Simulation summary

YInN2 [I41/amd] / PET-OMAD-S (machine-learned potential) / S at 298.15 K 94.08 J/(mol K)
NbZrCN [P4/mmm, #123] / PET-OMAD-S (machine-learned potential) / S at 298.15 K 75.56 J/(mol K)
GaB2NAs2 [P3m1] / DFT-r2SCAN / S at 298.15 K 97.44 J/(mol K)
ordered AlAs0.5Sb0.5 [R3m, #160] / PET-OMAD-S (machine-learned potential) / S at 298.15 K 60.96 J/(mol K)
SrO (strontium monoxide) [P6_3/mmc, #194] / PET-OMAD-S (machine-learned potential) / S at 298.15 K 54.52 J/(mol K) [experiment: SrO (Fm-3m): standard entropy 54.4 J/(mol K) (298 K)]
Zr2S [P6_3/mmc, #194] / PET-OMAD-S (machine-learned potential) / S at 298.15 K 88.77 J/(mol K)
PdBaP [P6_3/mmc, #194] / PET-OMAD-S (machine-learned potential) / S at 298.15 K 122.34 J/(mol K)
RbO3Br [R3m] / DFT-PBEsol / S at 298.15 K 157.60 J/(mol K) [experiment: standard entropy 159 J/(mol K) (hexagonal, 298 K)]
PtCuSb2 [P-3m1] / DFT-PBEsol / S at 298.15 K 167.84 J/(mol K)
Au2Zr [I4/mmm, #139] / DFT-PBEsol / S at 298.15 K 125.97 J/(mol K)
ScInO3 [P6_3/mmc, #194] / PET-OMAD-S (machine-learned potential) / S at 298.15 K 99.25 J/(mol K)
ordered Mg2Si0.5Ge0.5 [R-3m, #166] / PET-OMAD-S (machine-learned potential) / S at 298.15 K 84.45 J/(mol K)
GaSiP [R3m, #160] / DFT-r2SCAN / S at 298.15 K 68.67 J/(mol K)
TiSe [P-6m2] / DFT-r2SCAN / S at 298.15 K 53.32 J/(mol K)
LiNaS [P4/nmm, #129] / PET-OMAD-S (machine-learned potential) / S at 298.15 K 78.81 J/(mol K)
TlSiP [R3m, #160] / PET-OMAD-S (machine-learned potential) / S at 298.15 K 97.62 J/(mol K)
Hf2N2S [P-3m1, #164] / DFT-r2SCAN / S at 298.15 K 108.35 J/(mol K)
MgCd2Se3 [P-3m1] / DFT-r2SCAN / S at 298.15 K 248.82 J/(mol K)
TaMo2W [P4/mmm, #123] / DFT-r2SCAN / S at 298.15 K 121.52 J/(mol K)
BaAl2Te4 [I422] / DFT-r2SCAN / S at 298.15 K 292.11 J/(mol K)
NbNaSe2 [P6_3/mmc, #194] / DFT-PBEsol / S at 298.15 K 123.76 J/(mol K)
MgCaS2 [R-3m, #166] / DFT-PBEsol / S at 298.15 K 106.60 J/(mol K)
hexagonal K3Bi [P63/mmc] / PET-OMAD-S (machine-learned potential) / S at 298.15 K 213.96 J/(mol K) [experiment: standard entropy 198 J/(mol K) (298 K)]
Ca2SbI [R-3m, #166] / DFT-r2SCAN / S at 298.15 K 174.76 J/(mol K)